Q: What does r2SCAN+rVV10 give for Al7La2Mg (P-4m2)?
A: The cell volume V (Z = 1) is 216.8 Å³.

Task: estimate the hybrid DFT (HSE06) result for AsBiCs3K2Rb (P3m1).
Answer: cell volume (8 atoms) 389.0 Å³

Task: estimate the MACE-MPA-0 (machine-learned potential) result for Ge2N4Si (Imma).
Answer: cell volume V 267.0 Å³, number of atoms in the cell 28 and volume per atom 9.534 Å³

Q: What does DFT (r2SCAN) give for CuLiNb2S4 (R-3m)?
A: The volume of the conventional unit cell (hexagonal axes) is 376.8 Å³, the number of atoms in the cell is 24 and the volume per atom is 15.70 Å³.